First-principles data

crystal  symmetry  theory  result
NbPd2Cu  P4/mmm  r2SCAN meta-GGA  unit cell volume 59.71 Å³; number of atoms in the cell 4
RbBaAgVSe4  I-4  r2SCAN meta-GGA  unit cell volume (16 atoms) 481.0 Å³; volume per atom 30.06 Å³
SrPbSe2  R-3m  r2SCAN meta-GGA  unit cell volume (hexagonal axes, 12 atoms) 364.8 Å³; volume per atom 30.40 Å³
ordered Ge0.25Si0.75O2  P2/m  r2SCAN meta-GGA  unit cell volume 98.04 Å³; number of atoms in the cell 12